Task: estimate the r2SCAN+rVV10 result for cerium silver iodide (CeAg3I8) (No. 166).
Answer: energy above hull (E_hull) 39 meV atom⁻¹, E_coh 2.77 eV/atom, total density of states (TDOS) at EF 0.75 per eV per atom, bare linear specific-heat coefficient γb 21.2 mJ/(mol K²), crystallographic density Dx 5.76 g cm⁻³ and energy of formation including the spin-orbit interaction -0.648 eV/atom